Computed values

[r2SCAN meta-GGA] YZnB5O10 [P21/c, monoclinic]: conventional cell volume = 605.9 Å³, number of atoms in the cell = 68, volume per atom = 8.910 Å³
[r2SCAN+rVV10] GaSb2Te4 [R-3m]: unit cell volume (hexagonal axes) = 636.3 Å³, number of formula units Z = 3
[SevenNet-0+D3(BJ) (machine-learned potential)] Sn2S3Se [P21/m, monoclinic]: cell volume V (12 atoms) = 281.3 Å³
[r2SCAN meta-GGA] HfIrSi [P-62m, hexagonal]: unit cell volume = 140.8 Å³, number of formula units Z = 3
[HSE03] Ta3Ni [Pm-3n, cubic]: conventional cell volume = 129.6 Å³, number of formula units Z = 2, volume per atom = 16.20 Å³
[MACE-MPA-0 (machine-learned potential)] Pb2SeTe [R-3m, rhombohedral]: cell volume (hexagonal axes) = 393.2 Å³, number of formula units Z = 3
[r2SCAN+rVV10] GaMoSbSe5 [R3m, rhombohedral]: cell volume (hexagonal axes, Z = 3) = 538.1 Å³
[r2SCAN+D3(BJ)] spinel cadmium aluminate: cell volume (Z = 8) = 582.4 Å³
[BEEF-vdW] Mo2TaNbC4 [Pmmm, orthorhombic]: conventional cell volume = 86.88 Å³, number of formula units Z = 1
[r2SCAN meta-GGA] WRh2 [I41/amd, tetragonal]: unit cell volume (Z = 8) = 343.1 Å³
[DFT-LDA] metacinnabar (mercury sulfide): volume of the unit cell = 197.2 Å³, number of atoms in the cell = 8, volume per atom = 24.65 Å³
[DFT (PBEsol)] Ti3CuAl2 [P2/m, monoclinic]: unit-cell volume (Z = 1) = 90.40 Å³, volume per atom = 15.07 Å³
[HSE06 hybrid DFT] TiNbRh6Tl4 [Cmmm, orthorhombic]: conventional cell volume = 406.5 Å³, number of formula units Z = 2
[r2SCAN+rVV10] Y2TeSe [R3m]: unit-cell volume (hexagonal axes, 12 atoms) = 315.1 Å³
[PW91] HfSnO4 [I41/a]: cell volume (24 atoms) = 281.8 Å³
[SevenNet-l3i5 (machine-learned potential)] Mn2IrCo2PdAl2 [Pmmm]: unit cell volume = 105.6 Å³, number of atoms in the cell = 8
[PET-OMat-S (machine-learned potential)] CaTiCl5 [C2/c, monoclinic]: unit cell volume (28 atoms) = 766.8 Å³, volume per atom = 27.39 Å³
[r2SCAN meta-GGA] ferroelectric orthorhombic zirconium dioxide: conventional cell volume = 136.9 Å³, number of atoms in the cell = 12, volume per atom = 11.41 Å³
[DFT (PBEsol)] Mg2LaTaO6 [C2/m, monoclinic]: conventional cell volume (Z = 2) = 267.1 Å³
[DFT-LDA] lithium niobate [P4mm, tetragonal]: volume of the unit cell (5 atoms) = 60.50 Å³
[DFT-LDA] TiSi2O6 [C222]: unit-cell volume = 274.4 Å³, number of atoms in the cell = 18
[DFT-LDA] Ga5P2As2Sb [R3m, rhombohedral]: unit cell volume (hexagonal axes) = 665.0 Å³, number of formula units Z = 3, volume per atom = 22.17 Å³
[PET-OMAD-S (machine-learned potential)] ScWN3 [P21/m, monoclinic]: unit cell volume = 137.6 Å³, number of formula units Z = 2
[DFT (PBEsol)] Y3Pd2Al7 [R-3m, rhombohedral]: cell volume (hexagonal axes, Z = 3) = 666.4 Å³
[HSE06 hybrid DFT] PbGeSi [P-1, triclinic]: volume of the conventional unit cell = 161.5 Å³, number of atoms in the cell = 6
[r2SCAN+D4] CsKH2 [R3m, rhombohedral]: unit cell volume (hexagonal axes, 12 atoms) = 314.9 Å³
[SevenNet-0 (machine-learned potential)] MgHg2S3 [Cc]: unit cell volume (Z = 4) = 617.8 Å³, volume per atom = 25.74 Å³
[DFT (PBEsol)] B2 CoAl [Pm-3m]: unit cell volume = 22.49 Å³, number of formula units Z = 1
[DFT (PBE)] Zn2SSe [R3m]: volume of the conventional unit cell (hexagonal axes) = 262.3 Å³, number of atoms in the cell = 12
[r2SCAN meta-GGA] Ba8PdPtP2 [C2/m]: cell volume (Z = 2) = 1177 Å³, volume per atom = 49.06 Å³
[r2SCAN meta-GGA] NiCrTiS4 [Imma, orthorhombic]: unit cell volume (28 atoms) = 479.4 Å³
[MACE-MPA-0 (machine-learned potential)] GeHf2O6 [C222, orthorhombic]: unit cell volume (18 atoms) = 399.4 Å³